CuDyGe (P63mc) | r²SCAN + spin-orbit coupling (remark: The undoped crystal's own electrons and holes change the coefficient by 10 μV/K or more up to 10²¹ per cm³ at 300 K, up to 10²¹ at 600 K and up to 10²¹ at 900 K, and the second set's often at heavier doping and lower temperature too. Those values, of which some even have their sign reversed, hang on the overlap, and on giving electrons and holes the same relaxation time. r2SCAN can close a real gap. In the DFT code and without spin-orbit coupling, HSE06 gives these bands no gap) | undoped conductivity over relaxation time (a, 300 K) 130 ×10¹⁸ per Ω m s | undoped conductivity over relaxation time (a, 600 K) 130 ×10¹⁸ per Ω m s | undoped conductivity over relaxation time (a, 900 K) 130 ×10¹⁸ per Ω m s | undoped conductivity over relaxation time (c, 300 K) 39 ×10¹⁸ per Ω m s | undoped conductivity over relaxation time (c, 600 K) 41 ×10¹⁸ per Ω m s | undoped conductivity over relaxation time (c, 900 K) 47 ×10¹⁸ per Ω m s
Rh12Ca2Ge7 (P-6) | r2SCAN meta-GGA | elastic constant (C11) 253 GPa | elastic constant (C12) 144 GPa | elastic constant (C13) 139 GPa | elastic constant (C33) 234 GPa | elastic constant (C44) 88.8 GPa
Mn2CaCsBr8 (P-3) | r²SCAN+U+rVV10 | states at the Fermi level 0.78 per eV per atom
MgNaBN2 (I-4m2) | GGA-PBEsol (remark: without LO-TO splitting) | top optical phonon 1682 cm-1
PaCrRa2O6 (Fm-3m) | r²SCAN+U | volume 15.1 Å³/atom
Co2V2O5(SeO3)2 (P21/m) | r²SCAN+U | elastic constant (C46) 11.8 GPa
Pt7Ca10Ge3 (P63/mcm) | r2SCAN meta-GGA | elastic constant (C11) 108 GPa | elastic constant (C12) 55.2 GPa | elastic constant (C13) 50.1 GPa | elastic constant (C33) 134 GPa | elastic constant (C44) 19.2 GPa
InCo4Ti5 (P4/mmm) | r2SCAN meta-GGA | log moment slope with log volume 1.75 | hydrostatic bulk modulus 137 GPa
Zn3Sr4F14 (P-62m) | r2SCAN meta-GGA (remark: signs depend on the cell's orientation) | electrons' part of the Pockels coefficient (r11) 0.04 pm/V
FeRuLaP2 (I-4m2), Lu_{La}, 1-in-5 replacement | r2SCAN meta-GGA | substitution energy 0.93 eV
BaCuFeO3 (Ima2) | r²SCAN+U | largest atomic moment 3.66 μB | magnetisation 0.00 T | lead of parallel spins over the best other order -199 meV per magnetic atom
Al3Be2MnMg3 (P-62m) | GGA-PBEsol | density 2.63 g/cm³ | energy above competing phases 292 meV/atom | states at Fermi level 0.46 per eV per atom
HfZrO4 (Pc), W on Hf's site next to interstitial H, an ordered alloy | HSE06 hybrid DFT (remark: some electrons of W_Hf–H_i(-3) may be the host's own) | binding energy (positive if they attract) (W_Hf(-2) + H_i(-1) → W_Hf–H_i(-3)) 0.48 eV
YLiSSe (R3m) | GGA-PBEsol | static permittivity 17.8
AlTi2HfN (Cmcm) | optB86b-vdW | density of states within about 0.4 eV of the Fermi level 0.581 states/eV per atom
CuPt4Sb3 (P63/mmc) | r²SCAN+rVV10 | energy of formation -0.32 eV/atom